Computed values

cubic RuSn (No. 221); PET-OMAD-S (machine-learned potential); coefficient of linear expansion at room temperature averaged over the three principal axes 10.64 ppm/°C; Grüneisen constant γ at room temperature 2.296; heat capacity at constant pressure (300 K) 48.72 J/(mol K); entropy (298.15 K) 69.48 J/(mol K)
monoclinic Co3Ni6Pt (No. 11); r2SCAN meta-GGA; energy above the ground-state hull 53 meV per atom; cohesive energy (E_coh) 4.78 eV/atom; DOS at the Fermi level 1.03 per eV per atom; Sommerfeld constant without mass enhancement 24.4 mJ/(mol K²); theoretical density 10.75 g/cm³; formation energy with SOC 0.001 eV/atom